First-principles data

AgMg₂GaTe₄ (I4̄), temperature: 300; r2SCAN meta-GGA; lattice thermal conductivity in its best direction at 300 K by the Boltzmann equation in r2SCAN: 3.04 W/(m K); mean lattice thermal conductivity with one isotope of each element at 300 K by the Boltzmann equation in r2SCAN: 2.95 W/(m K); share of the heat-carrying phonons' scattering that is by four-phonon collisions at 300 K by the Boltzmann equation in r2SCAN: 22.6 %; free path beyond which half of the heat is carried at 300 K by the Boltzmann equation in r2SCAN: 116.8 nm; lattice thermal conductivity along a at 300 K by the Boltzmann equation in r2SCAN: 3.04 W/(m K); lattice thermal conductivity along b at 300 K by the Boltzmann equation in r2SCAN: 3.04 W/(m K)
PoSe₂ (P3̄m1), temperature: 300; r2SCAN+rVV10; lattice thermal conductivity in its best direction at 300 K by the Boltzmann equation in r2SCAN: 6.29 W/(m K); mean lattice thermal conductivity with one isotope of each element at 300 K by the Boltzmann equation in r2SCAN: 4.72 W/(m K); share of the heat-carrying phonons' scattering that is by four-phonon collisions at 300 K by the Boltzmann equation in r2SCAN: 8.7 %; free path beyond which half of the heat is carried at 300 K by the Boltzmann equation in r2SCAN: 36.7 nm; lattice thermal conductivity along a at 300 K by the Boltzmann equation in r2SCAN: 6.29 W/(m K); lattice thermal conductivity along b at 300 K by the Boltzmann equation in r2SCAN: 6.29 W/(m K)